Simulation summary

2H-niobium diselenide in P6_3/mmc, no. 194 / r2SCAN+rVV10 / compliances at 0 K (S11 + S12) 5.19 1/TPa / compliances at 0 K (S13) -0.98 1/TPa / compliances at 0 K (S33) 22.4 1/TPa
Bi3SbTe6 in R-3m, no. 166 / r2SCAN+rVV10 / compliances at 0 K (S11 + S12) 14.5 1/TPa / compliances at 0 K (S13) -8.26 1/TPa / compliances at 0 K (S33) 40.8 1/TPa
scandium aluminate perovskite / DFT (r2SCAN) / compliances at 0 K (S11) 2.79 1/TPa / compliances at 0 K (S22) 4.28 1/TPa / compliances at 0 K (S33) 3.00 1/TPa / compliances at 0 K (S12) -1.17 1/TPa / compliances at 0 K (S13) -0.53 1/TPa / compliances at 0 K (S23) -1.06 1/TPa
Bi2OS2 in P4/nmm, no. 129 / r2SCAN+rVV10 / compliances at 0 K (S11 + S12) 5.22 1/TPa / compliances at 0 K (S13) -2.21 1/TPa / compliances at 0 K (S33) 13.6 1/TPa